- MnSe2O5 in C2/c: r2SCAN total spin moment per formula unit 0.00 μB
- Mn1 O6 Sr2 W1 in P2₁/c: TASK (remark: not the ground state) total spin moment per formula unit 5.0 μB
- Si1 V1 in Cmcm: r2SCAN total spin moment per formula unit 0.00 μB
- Tl2Pb2NpO6 in C2/m: r2SCAN total spin moment per formula unit 1.00 μB
- ZrS3 in P21/m: r2SCAN+D4 total spin moment per formula unit 0.00 μB
- KOs2O6 in Fd-3m: r2SCAN total spin moment per formula unit 0.00 μB
- BaHo2NiO5 in Immm: HSE06 (remark: 4f moments left out) total spin moment per formula unit 0.00 μB
- Cr4 Mo2 O9 in P3̄c1: r2SCAN+U total spin moment per formula unit 0.00 μB